Calculated properties

Ca3Fe2N4 in Imm2, no. 44, temp. 600 K by r2SCAN -> median group velocity vg of the heat carriers in the most thermally resistive direction 2.1 km s⁻¹, median phonon lifetime (heat-carrying modes, minimum-κ direction) 1.5 ps